rVV10 run on tetradymite (Bi2Te2S) in R-3m, No. 166 finished: cell volume (hexagonal axes) = 491.8 Å³, number of atoms in the cell = 15
PBEsol run on ordered Ge0.875Sn0.125 in P-43m, No. 215 finished: conventional cell volume (8 atoms) = 194.8 Å³, volume per atom = 24.35 Å³
r2SCAN run on ordered Cs0.5K0.5NaTe in P-3m1, No. 164 finished: volume of the unit cell (6 atoms) = 226.3 Å³, volume per atom = 37.72 Å³
PBEsol run on HfN in F-43m, No. 216 finished: conventional cell volume (Z = 4) = 114.8 Å³, volume per atom = 14.35 Å³